DFT results

Zn8Ga2O11 (space group P-3m1) | DFT-r2SCAN | cell volume V 215.9 Å³ | number of formula units Z 1
ScHf2Co (space group Pnma, orthorhombic) | DFT-r2SCAN | cell volume V (16 atoms) 313.1 Å³ | volume per atom 19.57 Å³
tetragonal WO3 (space group P4/ncc, tetragonal) | PET-OMat-S (machine-learned potential) | cell volume V 229.4 Å³ | number of formula units Z 4
Ag2Pb (space group Fm-3m, cubic) | DFT-PBE | cell volume V 305.8 Å³ | number of atoms in the cell 12 | volume per atom 25.49 Å³
Pb3(B3O7)(NO3) (space group Pnma, orthorhombic) | optB88-vdW | cell volume V (Z = 4) 933.6 Å³
Ga3Mo2S7 (space group P-6, hexagonal) | vdW-DF3-opt2 | cell volume V 493.2 Å³ | number of atoms in the cell 24
FeRhPtAu5 (space group Pmm2, orthorhombic) | SOGGA | cell volume V (Z = 1) 124.2 Å³
TaTiC2 (space group P-6m2, hexagonal) | DFT-PBEsol | cell volume V 137.3 Å³ | number of atoms in the cell 12
K4ZnCdPbSn (space group Cm, monoclinic) | DFT-r2SCAN | cell volume V 592.0 Å³ | number of formula units Z 2
bcc Ta | mBEEF | cell volume V 34.61 Å³ | number of atoms in the cell 2
zinc-blende CdTe | MS2 | cell volume V (Z = 4) 276.7 Å³ | volume per atom 34.59 Å³
antiperovskite Cr3PtN | DFT-PBE | cell volume V (5 atoms) 58.20 Å³
ScAlO3 (space group P6_3cm, hexagonal) | DFT-r2SCAN | cell volume V (Z = 6) 307.2 Å³
Sr2ZrTiO6 (space group Pmm2, orthorhombic) | DFT-PBEsol | cell volume V 130.9 Å³ | number of atoms in the cell 10
AlGaSb2 (space group P3m1, trigonal) | DFT-PBE | cell volume V 120.0 Å³ | number of atoms in the cell 4
rutile SnO2 (space group P4_2/mnm, tetragonal) | PET-MAD-S 1.6 (machine-learned potential) | cell volume V 72.53 Å³ | number of formula units Z 2